DFT results

Q: What does PBEsol give for In₂Ga₂P₃Sb in Cm, no. 8?
A: The d_min(In–first shell) is 2.490 Å and the largest In–ligand distance in the first coordination shell is 2.713 Å.